vdW-DF2 predicts that sulvanite Cu3VS4 (space group P-43m) has a conventional cell volume (8 atoms) of 174.0 Å³ and a volume per atom of 21.75 Å³.
r2SCAN predicts that TaNbN2 (space group Pmm2, no. 25) has a conventional cell volume of 86.59 Å³ and a number of formula units Z of 2.
PBEsol gives ZnCdGe2As4 (space group P1, no. 1) a volume of the conventional unit cell of 567.5 Å³ and a number of formula units Z of 3.
MS-PBEl predicts that Cs4CuAgAs2 (space group C2/m) has a conventional cell volume of 611.4 Å³ and a number of formula units Z of 2.
PBEsol gives ZnYScAl (space group F-43m) a unit cell volume (Z = 4) of 326.8 Å³.
PBEsol gives delafossite copper indium oxide a cell volume V (hexagonal axes) of 162.8 Å³, a number of formula units Z of 3 and a volume per atom of 13.57 Å³.
r2SCAN gives Rb2CdPb (space group Cmcm, no. 63) a cell volume V of 689.4 Å³ and a number of formula units Z of 4.
r2SCAN+rVV10 gives Cs2NaAu3Bi2 (space group R3m, no. 160) a cell volume V (hexagonal axes) of 793.7 Å³ and a number of formula units Z of 3.
HSE06 predicts that RuCo2NiGe2 (space group P3m1) (remark: doubtful) has a volume of the conventional unit cell of 76.47 Å³, a number of atoms in the cell of 6 and a volume per atom of 12.74 Å³.
r2SCAN+rVV10 gives B34O9S28 (space group R3, no. 146) a unit cell volume (hexagonal axes) of 2907 Å³ and a number of atoms in the cell of 213.
PBE gives NaTlIn2C2 (space group P-6m2, no. 187) a unit cell volume of 124.9 Å³ and a number of atoms in the cell of 6.
r2SCAN gives ordered In0.75Ga0.25Te0.5Se0.5 (space group F222, no. 22) a cell volume V (32 atoms) of 959.4 Å³ and a volume per atom of 29.98 Å³.
OFR2 predicts that W2Pt3 (space group I4/mmm, no. 139) has a cell volume of 151.7 Å³, a number of formula units Z of 2 and a volume per atom of 15.17 Å³.
MACE-MPA-0 (machine-learned potential) predicts that Ni2AlAs (space group Pmn21) has a unit cell volume (8 atoms) of 108.3 Å³.
r2SCAN+U+rVV10 gives Fr2AgMoCl6 (space group Fm-3m, no. 225) a cell volume (Z = 4) of 1122 Å³.
r2SCAN gives ScHf2N3 (space group P-3m1, no. 164) a cell volume V (6 atoms) of 69.06 Å³ and a volume per atom of 11.51 Å³.
r2SCAN predicts that CaCu4In (space group F-43m, no. 216) has a cell volume V (Z = 4) of 372.7 Å³.
HSE06 gives Nb2GaAl3 (space group R-3m) a conventional cell volume (hexagonal axes, 18 atoms) of 279.6 Å³.
r2SCAN gives MgBe4N3 (space group P-3m1, no. 164) a cell volume (Z = 2) of 121.4 Å³ and a volume per atom of 7.590 Å³.
r2SCAN predicts that Cu29Se16 (space group Pm) has a conventional cell volume of 769.9 Å³ and a number of atoms in the cell of 45.
PBEsol predicts that SrFeN2 (space group Cmce, no. 64) has a conventional cell volume (32 atoms) of 434.6 Å³.
MACE-MPA-0 (machine-learned potential) gives Ir2Al3 (space group I4/mmm, no. 139) a unit cell volume of 139.3 Å³ and a number of formula units Z of 2.
PET-OMAD-S (machine-learned potential) predicts that ordered Mg0.5Cd0.5S0.5Se0.5 (space group Cm, no. 8) has a volume of the conventional unit cell of 405.2 Å³, a number of atoms in the cell of 16 and a volume per atom of 25.33 Å³.
r2SCAN predicts that silver tetracyanoaurate (space group P2/c, no. 13) has a unit-cell volume (Z = 2) of 393.0 Å³.
PW91 gives Fe (space group Fm-3m) (remark: doubtful) a volume of the unit cell of 41.02 Å³ and a number of atoms in the cell of 4.
HSE06 predicts that Hf5CrCo4 (space group P4/mmm, no. 123) (remark: doubtful) has a unit cell volume of 169.0 Å³ and a number of formula units Z of 1.
PBEsol gives Pb5CdSe6 (space group C2/m) a volume of the conventional unit cell of 657.8 Å³, a number of formula units Z of 2 and a volume per atom of 27.41 Å³.
r2SCAN gives cadmium gallate spinel a unit cell volume of 639.0 Å³, a number of formula units Z of 8 and a volume per atom of 11.41 Å³.
vdW-DF3-opt1 predicts that VCo (space group P2/m) has a cell volume of 67.72 Å³, a number of atoms in the cell of 6 and a volume per atom of 11.29 Å³.
r2SCAN+D3(BJ) gives zirconium trisulfide (space group P21/m, no. 11) a cell volume V of 166.2 Å³ and a number of atoms in the cell of 8.
r2SCAN predicts that antifluorite sodium sulfide has a cell volume V of 274.2 Å³, a number of atoms in the cell of 12 and a volume per atom of 22.85 Å³.
LDA gives RhAl (space group P63/mmc) a volume of the unit cell of 53.86 Å³, a number of atoms in the cell of 4 and a volume per atom of 13.47 Å³.